According to r²SCAN+rVV10, an AlP(110)/AgI(110) stack has a work of separation of 0.482 J/m², a shortest distance across of 2.49 Å and an interface dipole of 0.0941 eV.
According to r²SCAN+rVV10, P-31m Ta2N(0001) on Fm-3m Au(111) has a work of separation of 4.48 J/m², a shortest distance across of 2.82 Å and a contact potential of -0.0285 eV.
At the r²SCAN+rVV10 level, a VN(100)/tetragonal PbTiO3(100) stack (remark: this method failed a lab check: work of separation) shows a work of separation of 2.52 J/m².
At the r²SCAN+rVV10 level, a Ti2AlN(10-10)/RuO2(100) stack shows a work of separation of 4.19 J/m², a shortest distance across of 1.90 Å and a contact potential of -1.76 eV.
At the r²SCAN+rVV10 level, a CaGa4O7(20-1)/MgCO3(10-14) stack shows a work of separation of 0.94 J/m², a shortest distance across of 1.99 Å and an interface dipole of -0.12 eV.
At the r²SCAN+rVV10 level, Ia-3 Lu2O3(100) on P4/nmm Ba2OTe(001) shows a work of separation of 0.89 J/m², a shortest distance across of 2.39 Å and an interface dipole of -0.51 eV.
At the r²SCAN+rVV10 level, a Cu6Sn5(110)/Fe(100) stack shows a work of separation of 2.89 J/m², a shortest distance across of 2.46 Å and a contact potential of 0.62 eV.
According to r²SCAN+rVV10, a Hf(0001)/cubic GeTe(111) stack (remark: this method failed a lab check: work of separation) has a work of separation of 2.53 J/m².
At the r²SCAN+rVV10 level, a KCl(110)/NaO(10-10) stack shows a work of separation of 1.00 J/m², a shortest distance across of 2.55 Å and an interface dipole of 0.0755 eV.
At the r²SCAN+rVV10 level, a cubic LaAlO3(110)/cubic ZrO2(110) stack, lattice match 2 shows a work of separation of 2.23 J/m², a shortest distance across of 1.86 Å and an interface dipole of 1.74 eV.
According to r²SCAN+rVV10, P42/mnm ZnF2(110) on Fm-3m BaS(100) has a work of separation of 0.501 J/m², a shortest distance across of 3.00 Å and an interface dipole of 0.627 eV.
According to r²SCAN+rVV10, Pna21 CdP2(110) on Pca21 HfO2(210) has a work of separation of 1.11 J/m², a shortest distance across of 2.16 Å and an interface dipole of 0.56 eV.
According to r²SCAN+rVV10, a PtP2(100)/SrTiO3(100) stack has a work of separation of 1.07 J/m², a shortest distance across of 1.63 Å and an interface dipole of 1.56 eV.
According to r²SCAN+rVV10, a NbAs(101)/cubic CdSe(110) stack (remark: this method failed a lab check: work of separation) has a work of separation of 1.54 J/m².
According to r²SCAN+rVV10, an YPO4(100)/BaZnOS(110) stack has a work of separation of 1.02 J/m², a shortest distance across of 2.00 Å and an interface dipole of 0.695 eV.
According to r²SCAN+rVV10, a Pd5B2(100)/Cu(110) stack, lattice match 2 has a work of separation of 3.33 J/m², a shortest distance across of 2.43 Å and a contact potential of -0.289 eV.